We ran hybrid DFT (HSE06) on Cm2SiCl2 in P-3m1 and found that its computed direct gap Eg^dir is 0.37 eV and its computed Eg^SOC is 0.32 eV. When Rb2Pt3NpS6 (rubidium platinum neptunium sulfide) in #69 is calculated with hybrid DFT (HSE06), the computed direct gap Eg^dir is 2.09 eV. When calcite-type GaBO3 in R-3c (on the r2SCAN structure) is calculated with QSGW, the computed direct gap Eg^dir is 8.68 eV. When Cs2Au2SnS4 (cesium gold tin sulfide) in #70 is calculated with hybrid DFT (HSE06), the computed direct gap Eg^dir is 3.10 eV, the computed Eg^SOC is 2.86 eV and the computed spin-orbit-corrected direct band-gap energy is 2.93 eV. When AgMg2GaSe4 (silver magnesium gallium selenide) in #31 is calculated with hybrid DFT (HSE06), the computed direct gap Eg^dir is 2.55 eV, the computed Eg^SOC is 2.46 eV, the mass per unit volume is 4.35 g/cm³ and the ΔE vs. competing phases is 3 meV per atom. When Ba3Gd(BO3)3 in #148 is calculated with hybrid DFT (HSE06), the computed direct gap Eg^dir is 6.33 eV. When Cu2NiMnO4 (copper nickel manganese oxide) in #10 is calculated with r2SCAN+U, the computed direct gap Eg^dir is 0.57 eV. When C18H16N2PtS2 in #9 is calculated with hybrid DFT (HSE06), the computed direct gap Eg^dir is 2.91 eV, the computed Eg^SOC is 2.81 eV and the computed spin-orbit-corrected direct band-gap energy is 2.82 eV. We ran hybrid DFT (HSE06) on AcPuO5 (actinium plutonium oxide) in #71 and found that its computed direct gap Eg^dir is 3.06 eV. When NaAlF5 (sodium aluminum fluoride) in #15 is calculated with DFT (r2SCAN), the computed direct gap Eg^dir is 0.22 eV. When RbPb2P5O15 in Pc is calculated with hybrid DFT (HSE06), the computed direct gap Eg^dir is 5.78 eV, the computed Eg^SOC is 5.30 eV and the computed spin-orbit-corrected direct band-gap energy is 5.30 eV. We ran hybrid DFT (HSE06) on CsCdAmTe3 in Cmcm and found that its computed direct gap Eg^dir is 0.83 eV. When Cs2AgLuCl6 (cesium silver lutetium chloride) in #225 is calculated with hybrid DFT (HSE06), the computed direct gap Eg^dir is 5.79 eV and the computed Eg^SOC is 5.19 eV. When CsAs2Te4 in #1 is calculated with hybrid DFT (HSE06), the computed direct gap Eg^dir is 1.42 eV and the computed Eg^SOC is 1.03 eV. We ran hybrid DFT (HSE06) on InSb3O6 in #206 and found that its computed direct gap Eg^dir is 2.94 eV. We ran hybrid DFT (HSE06) on Rb2GaWF6 (rubidium gallium tungsten fluoride) in #225 and found that its computed direct gap Eg^dir is 3.47 eV. When Ag2CuCoO4 (silver copper cobalt oxide) in #10 is calculated with r2SCAN+U, the computed direct gap Eg^dir is 0.60 eV. When Li6CuB4O10 in #2 is calculated with hybrid DFT (HSE06), the computed direct gap Eg^dir is 4.94 eV. When AgAsSe2 in #166 (on the r2SCAN structure) is calculated with hybrid DFT (HSE06), the computed direct gap Eg^dir is 1.23 eV. When AgAsSe2 (rocksalt (B1), Fm-3m) is measured, the band gap is 0.9 eV. When GaTa3N6 (gallium tantalum nitride) in #5 is calculated with DFT (r2SCAN), the computed direct gap Eg^dir is 0.94 eV. We ran hybrid DFT (HSE06) on K4U3Se9 in P321 and found that its computed direct gap Eg^dir is 1.41 eV. We ran DFT (r2SCAN) on Sc2MoO6 (scandium molybdenum oxide) in #136 and found that its computed direct gap Eg^dir is 2.13 eV. We ran r2SCAN+rVV10 on SiS2 in #14 and found that its computed direct gap Eg^dir is 3.55 eV. When RbBa2V2F11 (rubidium barium vanadium fluoride) in #139 is calculated with hybrid DFT (HSE06), the computed direct gap Eg^dir is 3.56 eV. When Fe2GeO4 in Fd-3m is calculated with r2SCAN+U, the computed direct gap Eg^dir is 1.65 eV. Measurements on it find an optical gap of 2.3 eV (spinel, single crystal, approximate, optical absorption edge). We ran hybrid DFT (HSE06) on TeSe2 in #5 and found that its computed direct gap Eg^dir is 1.25 eV, its computed Eg^SOC is 1.09 eV and its computed spin-orbit-corrected direct band-gap energy is 1.10 eV. We ran DFT (r2SCAN) on Ba3PbF8 in I4/mmm and found that its computed direct gap Eg^dir is 6.18 eV and its computed Eg^SOC is 5.33 eV. We ran hybrid DFT (HSE06) on ordered K1.5Na0.5HfSe3 in #12 and found that its computed direct gap Eg^dir is 2.85 eV, its computed Eg^SOC is 2.43 eV and its computed spin-orbit-corrected direct band-gap energy is 2.80 eV. We ran hybrid DFT (HSE06) on AgScSe2 (silver scandium selenide) in #164 and found that its computed direct gap Eg^dir is 2.13 eV and its computed Eg^SOC is 1.31 eV. When C10H20MoN2O2 in #2 is calculated with r2SCAN+rVV10, the computed direct gap Eg^dir is 2.40 eV. When BaSrSF2 in #107 is calculated with hybrid DFT (HSE06), the computed direct gap Eg^dir is 4.38 eV. When KSbO2 in #15 is calculated with hybrid DFT (HSE06), the computed direct gap Eg^dir is 2.93 eV.